Calculated properties

r²SCAN predicts that Na2ZnPd2O6 in C2/m, no. 12 has a VB1–VB2 splitting of 0.11 eV. r²SCAN+rVV10 gives BaSrSiSe4 in P21/m a VB1–VB2 splitting of 0.10 eV. r²SCAN predicts that In2WO6 in Pnnm has a VB1–VB2 splitting of 0.00 eV. r²SCAN+rVV10 predicts that CsGeI2Br in Cm, no. 8 has a VB1–VB2 splitting of 1.33 eV. r²SCAN+rVV10 predicts that C18H14ClNO2 in P2_1, no. 4 has a VB1–VB2 splitting of 0.00 eV. r²SCAN+rVV10 predicts that RbLi2AsSe4 in I-42m has a VB1–VB2 splitting of 0.04 eV. r²SCAN predicts that NaBaGaS3 in Pnma, no. 62 has a VB1–VB2 splitting of 0.00 eV. r²SCAN predicts that NaBeH3 in P21/c has a VB1–VB2 splitting of 0.00 eV.